At the PBEsol+DMFT at 600 K with a fixed double counting level, NiPd$_{5}$Hg$_{4}$ (P4/mmm, No. 123) (double counting: fixed, bands: pbesol, kelvin: 600) shows a spectral weight on magnetic ions normalised to the total at the poorer edge of the DMFT energy gap, assigned 0 if there is no gap or a broad band sets it of 0.00 %. At the r2SCAN level, a Ru-on-Ir substitution in Y$_{4}$IrIn (F-43m, No. 216) (site fraction 1/4) shows a DOS within ~0.4 eV of E$_{F}$ of 0.769 states/eV per atom. According to dielectric-dependent PBE0, amorphous Ga$_{0.8}$Ta$_{0.2}$O$_{1.7}$ in contact with InAs (remark: a learned potential made the glass; this method failed its lab check) has a computed band-gap energy of the gate insulator of 5.478 eV. According to r2SCAN, Pt3Sn4 (R-3m) has a bulk modulus B of 125 GPa. According to r2SCAN, monoclinic Li$_{2}$ZrO$_{3}$ (C2/c, No. 15) has a nearest-neighbour bond length d(Li–O) of 2.05 Å and a nearest-neighbour bond length d(Zr–O) of 2.08 Å. At the r2SCAN level, Rb$_{2}$YbNb$_{2}$O$_{7}$ (I4/mmm, No. 139) shows an Yb atomic magnetic moment μ(Yb) of 0.27 μB. According to PET-OMat-S+D3(BJ) (machine-learned potential), Cs$_{2}$AgAuTe$_{2}$ (P-6m2, No. 187) (under uniaxial strain of +1% in the [0001] direction) has a lowest zone-center optical phonon frequency (negative if imaginary) of 30.64 cm^-1. According to rVV10, ZrWS2Te2 (P3m1) (on the lattice of TiWS2Te2) has a lowest zone-center optical phonon frequency (negative if imaginary) of 23.99 cm^-1. According to HSE06, Ag$_{4}$Ni$_{2}$F$_{9}$ (C2/c, No. 15) has a largest absolute integrated magnetization in any Ni atomic sphere of 1.75 μB and a largest absolute integrated magnetization in any Ag atomic sphere of 0.20 μB. According to r²SCAN+rVV10, Sr5CaSe6 (C2/m) (at 300 K) has a frequency below which phonons contribute 50% of κ$_{L}$ of 63 cm^-1 and a frequency below which phonons contribute 90% of κ$_{L}$ of 112 cm^-1. According to r²SCAN+SOC, conduction electrons in Zr$_{2}$Ni$_{2}$InBi (I-42d, No. 122) (remark: The undoped crystal's own electrons and holes change the coefficient by 10 μV/K or more up to 10¹⁹ per cm³ at 600 K and up to 10²⁰ at 900 K, and the second set's often at heavier doping and lower temperature too. Those values hang on the gap, and on giving electrons and holes the same relaxation time. HSE06 gives these bands a gap of 0.50 eV) has a Seebeck coefficient α for a doping density of 1e+18/cm³ at 600 K of -308 μV/K, a Seebeck coefficient α for a doping density of 1e+19/cm³ at 600 K of -441 μV/K, a Seebeck coefficient α for a doping density of 1e+20/cm³ at 600 K of -262 μV/K and a Seebeck coefficient α for a doping density of 1e+21/cm³ at 600 K of -94 μV/K. At the r2SCAN level, SnGe(PO$_{4}$)$_{2}$ (C2/m, No. 12) (remark: has imaginary modes) shows a high-frequency dielectric constant of 3.43, a RI of 1.85, a birefringence of 0.057, a sub-bandgap reflectance of 0.089, a clamped-ion polarisability of 15.7 Å³ per formula unit and a highest polar longitudinal optical phonon frequency of 1202 cm^-1.